Computed values

Sr-Pt-Cu-Ga compound SrPtCuGa2 [P4/nmm] by r²SCAN → unit cell volume 193.5 Å³, number of formula units Z 2